formula, space group, method, electron m* (∥ b) [m0], effective mass of electrons at an angle of 7° to the crystallographic a axis [m0], conduction-band effective mass at 7° from the normal to the (001) plane [m0]
Cs2NaInI4, P2/m, r²SCAN+rVV10, 0.39, 0.56, 1.6